First-principles data

HSE run on C2H8INS [P21/c] finished: calculated Eg (direct) = 5.12 eV, calculated fundamental gap including spin–orbit effects = 4.94 eV, calculated SOC-corrected minimum direct gap = 4.94 eV
r²SCAN run on Ag4YSi2 [Cmmm] finished: unscreened plasma frequency = 4.99 eV, rms band velocity at the Fermi level = 7.63 ×10⁵ m/s, ρ0 × λ = 15.9 ×10⁻¹⁶ Ω m², ωp,min = 4.50 eV, ωp,max = 5.39 eV, product of bulk resistivity and mean free path (ρ0λ) along the optimal axis = 14.1 ×10⁻¹⁶ Ω m²
r²SCAN+rVV10 run on BiMg3N [P63/mmc] finished: modulus of rigidity = 54 GPa, Young's modulus = 132 GPa
r²SCAN+rVV10 shifted to the HSE06 gap run on Bi2PoSe2 [R3m] finished: ordinary refractive index at 589 nm = 6.59, index of refraction for c-polarized light (589 nm) = 6.09
r²SCAN+rVV10 run on Al2Te5 [C2/m] finished: root-mean-square displacement of aluminum atoms along a at 298 K = 0.132 Å, u_rms(Al) along b at 298 K = 0.118 Å, root mean square atomic displacement (Al, ∥ c, 298 K) = 0.144 Å, root-mean-square displacement of tellurium atoms along a at 298 K = 0.137 Å, u_rms(Te) along b at 298 K = 0.120 Å, root mean square atomic displacement (Te, ∥ c, 298 K) = 0.138 Å
r²SCAN+rVV10 with HSE06 band edges run on ordered W0.5Mo0.5S2 [Cmm2], S on the W site finished: number of unpaired electrons in the 0 charge state = 0.00, number of unpaired electrons in the -1 charge state = 1, number of unpaired electrons in the -2 charge state = 0.00
BEEF-vdW run on Sn2Pb2SSe3 [Pmm2], uniaxially strained by -1.5% along [010] finished: lowest optical-branch frequency at the BZ center (negative for an imaginary mode) = -87.49 cm^-1
r²SCAN run on PtPd3Sr2Sb4 [P-4m2] finished: volume-normalized absorption cross section of a small nanosphere in water (400–700 nm) = 29 μm²/μm³, volume-normalized absorption cross section of a small nanosphere in water (700–1350 nm) = 6.1 μm²/μm³
r²SCAN run on tungsten trioxide (WO3) [P-3] finished: total magnetic moment per atom = 0.00 μB/atom
r²SCAN run on cubic nickel oxide finished: ρ = 6.88 g/cm^3, decomposition energy ΔEd (compound minus competing phases) = -60 meV atom⁻¹, cohesive energy per atom = 4.91 eV per atom [expt.: density = 6.898 g/cm³ (bunsenite), cohesive energy = 4.8 eV per atom]
r²SCAN run on GaPtHfMg [F-43m] finished: nearest-neighbour Hf–Pt distance = 2.82 Å, nearest-neighbour Mg–Ga distance = 2.82 Å, nearest-neighbour Mg–Pt distance = 2.82 Å
r²SCAN+U run on Ca3Fe2Si3O12 [Ia-3d] finished: antiferromagnetic-to-paramagnetic transition temperature = 12 K, molecular-field ordering temperature = 18 K, Curie–Weiss temperature = -38 K, total magnon bandwidth W_mag = 2.3 meV, maximum magnon velocity v_max = 1.2 km s⁻¹ [expt.: Néel temperature = 11.5 K (andradite)]
r²SCAN run on SnIn3Sr2 [Cm] finished: spectral reflectance R(λ) at 450 nm = 60 %, spectral reflectance R(λ) at 550 nm = 62 %, spectral reflectance R(λ) at 633 nm = 55 %, spectral reflectance R(λ) at 650 nm = 53 %
AFQMC on cohesion (with the RPA's size correction) run on alpha-gallium oxide finished: cohesive energy from auxiliary-field quantum Monte Carlo = 4.95 eV per atom, ratio of the correlation contribution to the total cohesive energy = 39 % [expt.: Ga2O3 (C2/m): cohesive energy = 4.94 eV per atom (heats of formation)]
r²SCAN+SOC run on AlHgLi2F8 [Cmmm] finished: mercury orbital moment m_orb for S ∥ a = 0.031 μ_B, orbital magnetic moment of mercury with spins along c = 0.125 μ_B
r²SCAN+U run on grattarolaite (Fe3O7P), 300 K finished: 50% thermal conductivity accumulation frequency = 75 cm^-1, 90% thermal conductivity accumulation frequency = 206 cm^-1
r²SCAN+rVV10 run on film of Ni3Sn4 (001) on SrNb2O6 (011) finished: smallest cross-interface atomic separation = 1.93 Å, dipole-induced potential shift at the interface = 1.24 eV
r²SCAN run on Tl2SrBaI6 [R3], uniaxially strained by +3% along [0001] finished: lowest photon energy hν with α ≥ 10 μm⁻¹ = 4.161 eV, reflectance at 589 nm = 12.04 %, refractive index at 589 nm = 2.062, optical constant k at λ = 589 nm = 0.000, refractive index at 193 nm = 1.500, optical constant k at λ = 193 nm = 1.371
r²SCAN with HSE06 band edges run on Ag3NSeO3 [R3c], Ag vacancy finished: number of unpaired electrons in the +1 charge state = 0.00, number of unpaired electrons in the 0 charge state = 1
r²SCAN run on Mo2LaCsO8 [P-3m1] (remark: doubtful) finished: hole conductivity effective mass (directional harmonic mean) = 3.905 m₀
r²SCAN run on RuZrBa2O6 [Fm-3m], single cobalt impurity atom (remark: it replaces Zr) finished: enthalpy of dissolution per solute atom at saturation = -0.30 eV, change in volume on solute incorporation = -6.4 Å³ per solute atom, solute magnetic moment = 2.6 μ_B
r²SCAN run on amorphous GeO2, Mn on Ge's site, mean over sites, Fermi level at the valence band's top, against δ-Mn and Ge (remark: the same calculation in HSE06 failed its lab check; a learned potential made the glass) finished: E_form for charge state +1 = -0.61 eV, E_form for charge state 0 = 0.82 eV, E_form for charge state -1 = 3.49 eV, E_form for charge state -2 = 7.82 eV
PBEsol+DMFT run on L12 Au3Ni finished: long-time d-shell moment in the paramagnet (maximum over sites) = 0.632 μ_B, largest instantaneous d-shell magnetic moment = 1.008 μ_B, quasiparticle mass enhancement = 2.803
r²SCAN+U run on Cu3O6Se [Cmcm] finished: E_hull = 62 meV atom⁻¹, ρ = 4.75 g/cm^3